Within r2SCAN, the 57Fe Mössbauer parameters of FeYbPoO$_{6}$ (space group P-31c) is found to have a δ$_{IS}$ (Fe, rel. to α-Fe) of 0.48 mm/s, a quadrupole splitting (QS) at the Fe site of 1.29 mm/s, a principal EFG component V$_{zz}$ at the Fe site of 7.75 ×10²¹ V/m², an iron electric field gradient (EFG) asymmetry parameter of 0.12 and a spin magnetic moment within the sphere around the iron atom of 1.02 Bohr magnetons.